DFT results

Task: estimate the PBEsol result for PtHfGe2 in Pmn2_1, #31.
Answer: unit cell volume 140.3 Å³ and number of formula units Z 2

Q: What does r2SCAN give for Ga2Ir in C2/m, #12?
A: The unit cell volume (12 atoms) is 185.4 Å³.

Task: estimate the rMS-RPBEl result for PtW8 in I4/mmm, #139.
Answer: unit cell volume 284.6 Å³ and number of atoms in the cell 18

Task: estimate the PBEsol+D3(BJ) result for BiSr2Cs2As in P4mm, #99.
Answer: unit cell volume (6 atoms) 248.3 Å³

Q: What does PBEsol give for Ga2Hf5N3 in R-3m, #166?
A: The unit cell volume (hexagonal axes) is 428.9 Å³, the number of atoms in the cell is 30 and the volume per atom is 14.30 Å³.

Task: estimate the HSE06 result for ZrInCuSe3 in P2_1/m, #11.
Answer: unit cell volume (12 atoms) 296.7 Å³ and volume per atom 24.72 Å³

Q: What does SCAN give for α-VSr2O4 in I4/mmm, #139?
A: The unit cell volume (14 atoms) is 181.3 Å³ and the volume per atom is 12.95 Å³.

Task: estimate the MACE-MPA-0+D3(BJ) (machine-learned potential) result for GaKSbH in R3m, #160.
Answer: unit cell volume (hexagonal axes, 12 atoms) 293.1 Å³

Q: What does r²SCAN+SOC give for PtRh5 in P-62m, #189?
A: The unit cell volume is 84.26 Å³, the number of atoms in the cell is 6 and the volume per atom is 14.04 Å³.

Task: estimate the r2SCAN result for CuCdTi4 in Cmmm, #65.
Answer: unit cell volume (Z = 2) 200.7 Å³

Q: What does r²SCAN+rVV10 give for Na2RbSbBr6 in R3, #146?
A: The unit cell volume (hexagonal axes) is 991.5 Å³ and the number of formula units Z is 3.

Q: What does r²SCAN+D4 give for bismuth(III) bromide (BiBr3) in P6_3/mmc, #194?
A: The unit cell volume is 317.2 Å³ and the number of atoms in the cell is 8.